First-principles data

At the r2SCAN with hybrid band edges level, amorphous Ge0.8Mg0.2O1.8 on 4H-SiC (remark: a learned potential made the glass) shows a valence band offset E_v(semiconductor) − E_v(insulator) of 3.214 eV.